WHfC2 in R-3m by GGA-PBEsol => unit cell volume (hexagonal axes, 12 atoms) 133.4 Å³
AgB12H12 in P-1 by r²SCAN+rVV10 => cell volume 453.5 Å³, number of atoms in the cell 50
rock-salt YS in Fm-3m by GGA-PBEsol => unit-cell volume 162.3 Å³, number of formula units Z 4, volume per atom 20.29 Å³
AsNF2 in Cmc21 by PET-MAD-S 1.6+D3(BJ) (machine-learned potential) => cell volume (Z = 4) 235.6 Å³
Sc2Zr5Al in Amm2 by r²SCAN => volume of the conventional unit cell (Z = 2) 361.6 Å³
CSi2N4 in P21/m by GGA-PBEsol => cell volume (Z = 2) 126.2 Å³
C15 TaV2 in Fd-3m by r²SCAN => volume of the unit cell (24 atoms) 359.0 Å³
CuPt-ordered GaAlAs2 in R3m by PET-OMat-S+D3(BJ) (machine-learned potential) => unit cell volume (hexagonal axes) 274.3 Å³, number of formula units Z 3